Calculated properties

crystal, symmetry, case, functional, remark, result
Y3Au2Ge4, #12, -, DFT-r2SCAN, -, average imaginary part of the interband relative permittivity (800–2500 nm) 28
Sr4Nb3O10, I4/mmm, -, DFT-r2SCAN, -, bulk modulus 164 GPa
scheelite-type barium tungsten oxide, -, substitutional Ta impurity at the W site, r2SCAN with HSE06 band edges, further charges may be stable, emission linewidth at 300 K for electron capture by the 0 charge state 0.62 eV
Y6Cu2In, Immm, -, DFT-r2SCAN, -, free-carrier plasma frequency 1.64 eV; rms band velocity at the Fermi level 1.91 ×10⁵ m/s; ρλ 38.0 ×10⁻¹⁶ Ω m²; minimum plasma energy ħω_p 1.47 eV; largest principal plasma frequency 1.79 eV; product of resistivity and electron mean free path along the most favourable axis 31.5 ×10⁻¹⁶ Ω m²
mercurous tellurite (Hg2TeO3), #28, hole carriers, r2SCAN + spin-orbit coupling, -, Seebeck coefficient at 300 K and a carrier concentration of 1e+18 cm⁻³ 502 μV/K; Seebeck coefficient at 300 K and a carrier concentration of 1e+19 cm⁻³ 306 μV/K; Seebeck coefficient at 300 K and a carrier concentration of 1e+20 cm⁻³ 129 μV/K
Ca11Bi10 (001), #139, "terminated by 4 Ca over Bi and, on the other side, terminated by Ca4Bi8 over 4 Ca", r2SCAN+rVV10, -, "average surface energy of the two slab faces 0.74 J m⁻²; average of the principal surface stresses (mean of both faces, tension positive) 0.5 N/m"
NaAlGe, P4/nmm, -, r2SCAN+rVV10, -, ρ 3.25 g/cm³; formation energy with respect to competing phases -120 meV/atom; atomization energy per atom 3.23 eV atom⁻¹; D(EF) 0.10 per eV per atom
MgNi2P, #62, -, DFT-r2SCAN, -, Re εr at 633 nm wavelength 2.0; imaginary dielectric function ε2(633 nm) 18